DFT results

BaZnSnAs in I4/mmm (spin-orbit: if heavy) was studied in the bands' velocities (r2SCAN, with PBEsol's spin-orbit correction), where its plasma frequency ωp (r²SCAN, with any spin-orbit correction) equals 4.45 eV.